First-principles data

Calculations on Sc6Sb3TeSe2 (#12) with r²SCAN yield an electrons per atom (filled shells, Sc 3d) of 1.9, a band centre from the Fermi level (filled shells, Sc 3d) of -2.89 eV, an electrons per atom (filled shells, Sb 5s) of 1.6, a band centre from the Fermi level (filled shells, Sb 5s) of -10.04 eV, an electrons per atom (filled shells, Sb 5p) of 4.0 and a band centre from the Fermi level (filled shells, Sb 5p) of -3.10 eV. With HSE, we obtain for PbFe2Ca3O9 (#164) a formation energy of -1.74 eV per atom. Calculations on V2BaF8 (#12) with r²SCAN+U yield an electron mass (along b) of 28 m_e and an electron mass (at 19° from a) of 29 m_e. Calculations on ThBe2B2O7 (#31) with r²SCAN+rVV10 yield a shear modulus of 118 GPa and a Young's modulus of 294 GPa. With r²SCAN, we obtain for CoFeNpP2 (#119) a resistivity times mean free path along worst axis of 37.1 ×10⁻¹⁶ Ω m². With r²SCAN, we obtain for SnInAu2Ba (#119) a volume of 26.3 Å³ per atom. Calculations on GaPdNiF6 (#15) (T = 300 K) with r²SCAN+U yield a median free path (heat carriers) of 14 nm, a median speed (heat carriers) of 1.8 km/s and a median lifetime (heat carriers) of 8.0 ps. Calculations on amorphous La46Si30Al24 oxide with a learned potential yield a density of 4.520 g/cm³, a number density of 68.542 atoms/nm³ and a mean coordination of the cations of 5.497.